DFT results

Crystal	Space group	Theory	Remark	Result
TiNb2Ir3	Cmmm	r²SCAN	-	conventional cell volume 373.7 Å³; number of formula units Z 4
shannonite (Pb2O(CO3))	-	r²SCAN	-	conventional cell volume 450.8 Å³; number of formula units Z 4
rhombohedral BSc3Al3Sb7	No. 160	SevenNet-l3i5 (machine-learned potential)	-	conventional cell volume (hexagonal axes, Z = 3) 1263 Å³
Fe	Fm-3m	GGA-PBEsol	doubtful	conventional cell volume 40.03 Å³; number of atoms in the cell 4; volume per atom 10.01 Å³